First-principles data

At the r2SCAN with HSE06 band edges level, the point defect V_Te in tetragonal Bi2O2Te in I4/mmm, tetragonal (optimal growth conditions for forming the defect) (remark: further charges may be stable) shows a formation energy with Fermi level in mid gap of 0.23 eV.
According to r2SCAN+rVV10, orthorhombic C5H3Br2N in Pnma, orthorhombic has an electrons per atom (filled shells, C 2p) of 2.7, a band centre from the valence band top (filled shells, C 2p) of -4.99 eV, an electrons per atom (filled shells, H 1s) of 0.7, a band centre from the valence band top (filled shells, H 1s) of -5.96 eV, an electrons per atom (filled shells, N 2p) of 3.5 and a band centre from the valence band top (filled shells, N 2p) of -3.66 eV.
At the r2SCAN meta-GGA level, Ca7Mg3 in C2/m shows a volume of 36.1 Å³/atom.
At the r2SCAN + SOC level, triclinic C12H24MnN10O10 in P-1, triclinic shows a magnetic anisotropy constant of 0.0042 MJ/m³, a magnetic anisotropy energy of 0.013 meV per magnetic atom and a spin magnetisation of 0.12 T.